compound & space group & functional & net magnetisation [μB per formula unit] \\
\hline
Cu$_3$Pt$_2$Y & No. 44 & DFT (r2SCAN) & 0.00 \\
Ni3GaTe2 & P63/mmc & r²SCAN+rVV10 & 0.00 \\
GaPd$_5$P & No. 123 & DFT (r2SCAN) & 0.00 \\
CuAlO$_5$As & No. 14 & DFT (r2SCAN) & 0.00 \\